Task: estimate the PBEsol result for SrGaTaO5 (C2/c).
Answer: conventional cell volume (Z = 4) 434.6 Å³ and volume per atom 13.58 Å³

Task: estimate the r2SCAN result for CsNaLi2Se2 (P4mm).
Answer: conventional cell volume 159.8 Å³ and number of atoms in the cell 6

Q: What does PBEsol give for Al2 As4 In5 Sb3 (No. 160)?
A: The conventional cell volume (hexagonal axes) is 1230 Å³ and the number of formula units Z is 3.

Q: What does PBE give for N2 Sr1 Ti1 (No. 129)?
A: The conventional cell volume is 117.9 Å³ and the number of formula units Z is 2.